[r²SCAN] MgAu2(SO4)4 in Fdd2 (remark: without LO-TO splitting): highest Γ-point phonon frequency = 1375 cm^-1
[r2SCAN+rVV10] Pd2Rh2Cu in Cmcm, on the lattice of Ni2Pd2Cu: near-Fermi-level density of states (DOS, window half-width ≈ 0.2 eV) = 1.339 states/eV per atom
[r2SCAN with spin–orbit coupling] Cd4ZnO5 in R3m (remark: The undoped crystal's own electrons and holes change the coefficient by 10 μV/K or more up to 10¹⁹ per cm³ at 300 K, up to 10²⁰ at 600 K and up to 10²⁰ at 900 K, and the second set's often at heavier doping and lower temperature too. Those values, of which some even have their sign reversed, hang on the gap, and on giving electrons and holes the same relaxation time. r2SCAN usually makes a gap too narrow): σ/τ at zero doping and T = 300 K = 0.19 ×10¹⁸ per Ω m s, σ/τ at zero doping and T = 600 K = 1.2 ×10¹⁸ per Ω m s, σ/τ at zero doping and T = 900 K = 2.7 ×10¹⁸ per Ω m s
[evGW0@r2SCAN] selenium(VI) oxide (SeO3) in P-42_1c, at 6 GPa: theoretical Eg (direct) = 5.472 eV
[HISS] Ti4TaN4(100) surface in I4/m, 6.6 Å film: theoretical VBM–CBM gap = 0.00 eV
[GGA-PBEsol] Sc2ZrAs3 in I4/mmm: formation energy per atom = -1.35 eV atom⁻¹
[r²SCAN] Sr2NiGa3Ge4 in P-4m2: mean Bader charge on strontium atoms = 1.39 e, mean Bader charge on nickel atoms = -0.31 e, mean Bader charge on gallium atoms = -0.01 e, mean Bader charge on germanium atoms = -0.61 e
[r²SCAN] Zr3Ta2Ga3 in P6_3/mcm: density of electronic states at εF = 0.37 per eV per atom
[r²SCAN] Fe2Co9Cu in P4/mmm: average volume per atom = 11.1 Å^3/atom
[r2SCAN+rVV10] Sr8BiSb5 in I-4: 6s orbital population per Bi atom (occupied states) = 1.8, centroid of the occupied Bi 6s PDOS (EF = 0) = -9.74 eV, 6p orbital population per Bi atom (occupied states) = 4.7, centroid of the occupied Bi 6p PDOS (EF = 0) = -1.00 eV, 5s orbital population per Sb atom (occupied states) = 1.8, centroid of the occupied Sb 5s PDOS (EF = 0) = -7.96 eV
[HSE06 with spin–orbit coupling] Pd3Ga7 in Im-3m: number density of carriers of each sign without doping at 300 K = 2.7e+21 cm⁻³, number density of carriers of each sign without doping at 600 K = 2.7e+21 cm⁻³, number density of carriers of each sign without doping at 900 K = 2.7e+21 cm⁻³
[r²SCAN] Co5Ti7N6 in P4/mmm: max. atomic moment = 2.22 μ_B, spontaneous magnetization = 0.48 T, absolute value of the spin polarization at EF = 17 %, lowest energy among non-FM spin configurations, referenced to FM = 13 meV per magnetic atom
[r²SCAN] CaMg2CrN4 in Pmn2_1: bandgap pressure coefficient αP = 14.2 meV/GPa, theoretical band gap volume deformation potential = -1.67 eV, theoretical direct-gap volume deformation potential aV = -2.31 eV, K = 118 GPa
[r2SCAN+rVV10] SrO(100) on a ScTaO4(110) substrate: work of separation = 0.924 J/m2, shortest distance across the interface = 1.92 Å, interfacial dipole = -1.38 eV
[r²SCAN] LaCuZnAl2 in Imm2: reflectance (λ = 450 nm) = 55 %, reflectance (λ = 550 nm) = 56 %, reflectance (λ = 633 nm) = 56 %, reflectance (λ = 650 nm) = 55 %
[r2SCAN+U] Ba2FePtO6 in R-3m: spontaneous magnetization = 0.085 T, spin polarization of the density of states at the Fermi level = -97 %
[PBE0] zinc monoxide (ZnO), Zn vacancy adjacent to a H interstitial (V_Zn–H_i): Eb for V_Zn^{0} + H_i^{1+} ⇌ (V_Zn-H_i)^{1+} (positive if bound) = 1.76 eV, Eb for V_Zn^{1-} + H_i^{1+} ⇌ (V_Zn-H_i)^{0} (positive if bound) = 2.27 eV, Eb for V_Zn^{2-} + H_i^{1+} ⇌ (V_Zn-H_i)^{1-} (positive if bound) = 2.72 eV
[r²SCAN] La2AgCuO2Te2 in P-4m2: VB1–VB2 splitting = 0.00 eV
[r2SCAN with HSE06 band edges] Ag2Zr(SeO3)2F2 in Cmce, Tm on Ag's site, site 8d at 0.22 0 0 (remark: further charges may be stable): no-phonon line energy for hole trapping by the defect in charge state 0 = 2.01 eV, lattice relaxation energy for hole capture by the 0 charge state = 1.07 eV, ⟨ħω⟩ (h⁺ capture, initial q = 0) = 53 meV, classical activation energy for non-radiative capture of a hole by the defect with charge 0 = 0.21 eV, vertical emission energy for radiative hole capture by the 0 state = 0.94 eV, emission linewidth at 300 K for hole capture by the 0 charge state = 0.64 eV
[r²SCAN] Ti5Mn4Ru in P4/mmm: unscreened Drude plasma frequency ħω_p = 4.55 eV, smallest principal value of unscreened ħω_p = 3.35 eV, position of the lowest plasmon resonance = 9.98 eV, solar absorptivity of the opaque material = 44 %, visible light transmission (VLT) through a 10 nm film = 24 %, spectral width of the hyperbolic regime = 0.00 eV
[r2SCAN+D3(BJ)] Ta3TiV2Cu2 in Pmm2: average volume per atom = 15.0 Å^3/atom
[r²SCAN] Mg3Pt5 in Cmmm: density of electronic states at εF = 0.49 per eV per atom
[HSE06 with spin-orbit coupling] CdGa4Sb4Se in R3m: uniaxial spin fraction at the CB edge (HSE06) = 50 %, spin splitting at the bottom of the conduction band with the HSE06 hybrid functional = 0.000 meV, Eg (HSE06+SOC) = 0.33 eV, HSE06 spin splitting at the valence band maximum = 0.000 meV, linear-in-k spin-splitting parameter of the valence band edge from HSE06 = 0.01 eV Å, CBM k-linear spin-splitting strength (HSE06+SOC) = 0.24 eV Å
[r²SCAN] Mg2Ir5PtB2 in P4/mbm: reflectance (λ = 450 nm) = 52 %, reflectance (λ = 550 nm) = 58 %, reflectance (λ = 633 nm) = 59 %, reflectance (λ = 650 nm) = 59 %
[r²SCAN] Hf4Ru5Zn in P4/mmm: theoretical VBM–CBM gap = 0.00 eV
[LDA] Ca5Zn4Ge(110) surface in P4/mmm, 10.1 Å film (remark: doubtful: it includes the strain energy of another functional's geometry): surface energy σ = 1.00 J/m2
[HSE06 with spin–orbit coupling] PbSnTe2 in R3m, electrons: largest ratio of power factor to scattering time at 600 K = 37 ×10¹⁰ W/(m K² s), largest ratio of power factor to scattering time at 900 K = 64 ×10¹⁰ W/(m K² s)
[r²SCAN] AgCuPtO4 in C2/m, at 600 K: median mean free path of heat-carrying phonons = 12 nm, median heat-carrier speed = 2.2 km s⁻¹, median phonon scattering time for heat-carrying modes = 5.0 ps
[r²SCAN] Zr2Cr3Ir in Cmcm: average volume per atom = 16.3 Å^3/atom
[r²SCAN] K2YScS4 in P2/m: mean Bader charge on potassium atoms = 0.80 e, mean Bader charge on yttrium atoms = 2.03 e, mean Bader charge on scandium atoms = 1.91 e, mean Bader charge on sulfur atoms = -1.39 e
[r²SCAN] Ti4Ru3Ga in P4/mmm: real permittivity ε′ at 633 nm = 13, ε2 at 633 nm = 31
[r2SCAN shifted to the HSE06 gap with spin–orbit coupling] CsLiMgPo2 in I-4m2: ordinary refractive index at 589 nm = 2.75, refractive index along the c axis at 589 nm = 2.71